Calculated properties

SrH<sub>4</sub>O<sub>3</sub> [Pmc2<sub>1</sub>, #26] was studied in PBE+D3(BJ), where its unit cell volume equals 149.3 Å³ and its number of atoms in the cell equals 16. Al<sub>3</sub>TiN<sub>4</sub> [P-43m, #215] was studied in PBE, where its unit cell volume equals 89.13 Å³ and its number of atoms in the cell equals 8.